Computed values

* trigonal silver lead oxide (Ag5Pb2O6) (P-31m): DFT (LDA) unit cell volume 191.4 Å³, number of formula units Z 1
* tetragonal Ag4In3 intermetallic (I4mm): DFT-PBEsol unit cell volume 276.0 Å³, number of formula units Z 2
* ZrPdHg2 (P4/mmm): DFT-r2SCAN unit cell volume (Z = 1) 79.46 Å³
* tetragonal lithium protactinium chloride (Li2PaCl6) (P42/mnm): DFT-r2SCAN unit cell volume (Z = 2) 446.6 Å³
* orthorhombic gadolinium silicide (GdSi) (Pnma): PBE+D3 unit cell volume (8 atoms) 171.8 Å³, volume per atom 21.47 Å³
* orthorhombic MnGa4 intermetallic (Pnnm): DFT-HSE06 (remark: not the ground state; doubtful) unit cell volume 191.6 Å³, number of atoms in the cell 10, volume per atom 19.16 Å³
* hexagonal Ni2CuSn intermetallic (P63/mmc): PET-OMat-S (machine-learned potential) unit cell volume 113.9 Å³, number of atoms in the cell 8
* monoclinic cesium rubidium potassium bromide (CsRbK4Br6) (C2/m): DFT-PBEsol unit cell volume 901.7 Å³, number of atoms in the cell 24, volume per atom 37.57 Å³
* tetragonal LaNb2Si2C (P4/mmm): DFT-r2SCAN unit cell volume 106.5 Å³, number of formula units Z 1, volume per atom 17.75 Å³
* rhombohedral NaSbTe2 (R3m): PBE0 unit cell volume (hexagonal axes, 12 atoms) 382.3 Å³, volume per atom 31.86 Å³
* monoclinic tin platinum sulfide (Sn2PtS6) (C2/m): HSE06+D3 unit cell volume (18 atoms) 395.1 Å³, volume per atom 21.95 Å³
* CoNbO4 (I41md): r²SCAN+rVV10 unit cell volume (24 atoms) 243.4 Å³, volume per atom 10.14 Å³
* orthorhombic PdAu3 intermetallic (Pmm2): SCAN unit cell volume (Z = 1) 65.96 Å³, volume per atom 16.49 Å³
* HgBe4Se5 (P21): r²SCAN+rVV10 unit cell volume (Z = 4) 757.6 Å³
* BaSc2P2 (P-3m1): r²SCAN+rVV10 unit cell volume (Z = 1) 128.7 Å³, volume per atom 25.74 Å³
* BaPtAuBiSb (P21/m): MACE-MPA-0 (machine-learned potential) unit cell volume 272.1 Å³, number of atoms in the cell 10, volume per atom 27.21 Å³